Calculated properties

[r²SCAN+rVV10] Mg6SnBi2 (Immm) (remark: elastically unstable): elastic tensor component C11 = 52.0 GPa, elastic tensor component C12 = 33.0 GPa, elastic tensor component C13 = 20.0 GPa, elastic tensor component C22 = 61.4 GPa, elastic tensor component C23 = 26.8 GPa, elastic tensor component C33 = 65.4 GPa
[r2SCAN] ordered CuGaTe0.5Se1.5 (C2, #5), (11-1)-oriented surface, outermost layer CuGaTeSe, subsurface Cu, from the bulk band edges: E_vac − E_CBM = 4.34 eV
[HSE06] BaMgO2 (barium magnesium oxide) (P4/mmm, #123): theoretical band gap = 1.46 eV
[r²SCAN+D3(BJ)] ZrSnS4 (zirconium tin sulfide) (C2/m, #12): modulus of rigidity (Hill average) = 21.30 GPa, Young's modulus (Voigt–Reuss–Hill average) = 53.23 GPa, ν_VRH = 0.249
[r2SCAN] Ti2RuPdSb2 (titanium ruthenium palladium antimonide) (I-42d, #122): bulk elastic modulus = 145 GPa
[r²SCAN+SOC] CaBiO3 (calcium bismuth oxide) (R3, #146), electrons: largest ratio of power factor to scattering time at 300 K = 14 ×10¹⁰ W/(m K² s), largest ratio of power factor to scattering time at 600 K = 13 ×10¹⁰ W/(m K² s), largest ratio of power factor to scattering time at 900 K = 10 ×10¹⁰ W/(m K² s)
[HSE06+SOC] ordered Hf0.5Ti0.5O2 (P2/c, #13), electrons: largest ratio of power factor to scattering time at 300 K = 17 ×10¹⁰ W/(m K² s), largest ratio of power factor to scattering time at 600 K = 30 ×10¹⁰ W/(m K² s), largest ratio of power factor to scattering time at 900 K = 33 ×10¹⁰ W/(m K² s)
[r²SCAN+U] Fe(SO4)F (C2/c), at 600 K: force from third-order IFCs as % of that from second-order IFCs at classical thermal displacements = 20
[r²SCAN+rVV10] Y5GaTe4 (yttrium gallium telluride) (I4/m, #87): number of electrons in occupied 5s states per Te atom = 1.6, centre of gravity of the occupied Te 5s states with respect to the Fermi energy = -12.71 eV, number of electrons in occupied 5p states per Te atom = 4.5, centre of gravity of the occupied Te 5p states with respect to the Fermi energy = -4.36 eV
[r²SCAN+U] CrSnO2 (P63/mmc): one-dimensional rms displacement of Cr atoms at 298 K = 0.059 angstrom, one-dimensional rms displacement of Sn atoms at 298 K = 0.088 angstrom, one-dimensional rms displacement of O atoms at 298 K = 0.070 angstrom
[r²SCAN+SOC] barium hexafluorohafnate (Cmme, #67), holes: largest ratio of power factor to scattering time at 300 K = 12 ×10¹⁰ W/(m K² s), largest ratio of power factor to scattering time at 600 K = 19 ×10¹⁰ W/(m K² s), largest ratio of power factor to scattering time at 900 K = 20 ×10¹⁰ W/(m K² s)
[r2SCAN] Ca12Pd6Bi intermetallic (Im-3, #204): average volume per atom = 28.7 Å³/atom
[PBEsol] HfZrN2 (P-3m1) (remark: without LO-TO splitting): highest optical phonon frequency at Γ = 656 cm-1
[r2SCAN] Nb4AuGeC2 (P-6m2, #187): average Bader volume of Nb = 13.0 Å3, average Bader volume of Au = 23.3 Å3, average Bader volume of Ge = 19.8 Å3, average Bader volume of C = 11.4 Å3
[r2SCAN] SrCa2Zn2 (Cmmm): current spin polarisation (positive for majority spin) = 0.00 %, smallest unscreened plasma frequency for any polarisation direction = 2.88 eV, largest principal plasma frequency = 5.23 eV, ρ × λ = 15.5 10⁻¹⁶ Ω m², best-axis ρλ product = 10.7 10⁻¹⁶ Ω m², ρ0λ along the worst transport axis = 29.9 10⁻¹⁶ Ω m²
[r2SCAN] Y3Th6N8 (P-31m), (2-1-11) surface: work function = 2.72 eV